Simulation summary

formula; symmetry; functional; volume per atom [A^3/atom]
In3Mg12Pd; P4/mmm, tetragonal; r²SCAN; 21
Lu2PSe; P4/mmm, tetragonal; r2SCAN+rVV10; 21
GeSi5; P-3m1, trigonal; GFN1-xTB (tight binding); 22
AuIn4PtSc6; I4/mmm, tetragonal; GGA-PBEsol; 21